First-principles data

Formula, Symmetry, Method, E_above_hull [meV per atom], E_coh per atom [eV atom⁻¹], DOS(EF) [per eV per atom], Bare Sommerfeld coefficient [mJ/(mol K²)], Crystallographic density Dx [g/cc], ΔEf with SOC [eV atom⁻¹]
Al2YbC2, No. 164, DFT-r2SCAN, 0.0, 5.30, 0.55, 6.50, 6.60, -0.424